{"compound": "scandium(III) oxide", "space_group": "R-3c", "system": "electrons in the conduction band", "method": "HSE06 + SOC", "maximum PF/τ at 300 K [×10¹⁰ W/(m K² s)]": 41, "maximum PF/τ at 600 K [×10¹⁰ W/(m K² s)]": 70, "maximum PF/τ at 900 K [×10¹⁰ W/(m K² s)]": 81}